DFT results

[DFT-r2SCAN] cubic Cu3 S2 Se2 (space group I2_13): volume of the unit cell = 591.4 Å³, number of atoms in the cell = 28
[r²SCAN+rVV10] trigonal C28 Cl6 P10 S1 (space group P3): volume of the unit cell = 708.3 Å³, number of atoms in the cell = 45
[r²SCAN+U+rVV10] cubic Br6 Tl4 V1 (space group Im-3m): volume of the unit cell (Z = 2) = 790.2 Å³, volume per atom = 35.92 Å³
[DFT-PBEsol] tetragonal Cr1 Ru1 Ta1 Zr1 (space group P4mm): volume of the unit cell (Z = 1) = 62.75 Å³
[DFT-r2SCAN] triclinic Mg6 O3 S1 Se2 (space group P1): volume of the unit cell (12 atoms) = 207.6 Å³, volume per atom = 17.30 Å³
[r²SCAN+rVV10] tetragonal Br4 Na2 Pt1 (space group I4/mmm): volume of the unit cell = 385.1 Å³, number of formula units Z = 2
[r²SCAN+D3(BJ)] ScCuP2Se6 (space group P-31c): volume of the unit cell (20 atoms) = 460.7 Å³, volume per atom = 23.04 Å³
[DFT-PBEsol] monoclinic Cu1 N2 Ta1 (space group P2_1/m): volume of the unit cell = 97.04 Å³, number of formula units Z = 2
[r²SCAN+U] Ruddlesden-Popper Ca2MnO4 (space group I4_1/acd): volume of the unit cell (Z = 8) = 645.1 Å³, volume per atom = 11.52 Å³
[DFT-r2SCAN] tetragonal Ga1 Y1 Zr1 (space group I4/mmm): volume of the unit cell (Z = 4) = 285.0 Å³, volume per atom = 23.75 Å³
[rev-vdW-DF2] eulytite (Bi4Si3O12): volume of the unit cell = 1103 Å³, number of formula units Z = 4
[DFT-PBEsol] monoclinic Se1 Sn6 Te5 (space group C2/m): volume of the unit cell = 726.4 Å³, number of atoms in the cell = 24